Calculated properties

- SrMg2CrN4 in #31: HSE06 hybrid DFT cell volume V (Z = 2) 216.7 Å³
- SrMg2 Laves phase: r2SCAN meta-GGA conventional cell volume 376.9 Å³, number of atoms in the cell 12, volume per atom 31.41 Å³
- Fe3Co2Cu7 in #115: EAM (force field) unit-cell volume 141.4 Å³, number of formula units Z 1
- Y3InAs2Te2 in #166: r2SCAN meta-GGA unit cell volume (hexagonal axes) 697.9 Å³, number of formula units Z 3
- Hg4ZnS5 in #119: HSE06 hybrid DFT unit-cell volume 493.1 Å³, number of atoms in the cell 20
- Sc5Co4Ag in #123: r²SCAN+rVV10 volume of the conventional unit cell 162.2 Å³, number of atoms in the cell 10
- HfZrRu2 in #225: DFT (PBE) cell volume 276.0 Å³, number of formula units Z 4, volume per atom 17.25 Å³
- TiMnAs in #189: r2SCAN meta-GGA unit cell volume (9 atoms) 132.1 Å³, volume per atom 14.68 Å³
- NaCuZnSnS4 in #82: DFT-LDA cell volume V (Z = 2) 335.2 Å³
- Au4Cu3Zn in I4/mmm: r2SCAN meta-GGA unit cell volume 236.5 Å³, number of formula units Z 2
- Al4SnSiO10 in Amm2: DFT (PBEsol) unit cell volume 324.8 Å³, number of atoms in the cell 32
- InGa2AlO6 in #8: MACE-MPA-0+D3(BJ) (machine-learned potential) volume of the conventional unit cell 224.9 Å³, number of formula units Z 2
- Rb6H4ClF in #12: HSE06 hybrid DFT conventional cell volume 678.6 Å³, number of formula units Z 2
- Zr4NbN5 in #166: rMS-RPBEl cell volume (hexagonal axes) 354.1 Å³, number of atoms in the cell 30
- KLiHg2I6 in #148: r²SCAN+rVV10 unit cell volume (hexagonal axes) 1193 Å³, number of atoms in the cell 30
- Gd2PtAl6Si4 in #166: PBE+U volume of the conventional unit cell (hexagonal axes) 773.0 Å³, number of formula units Z 3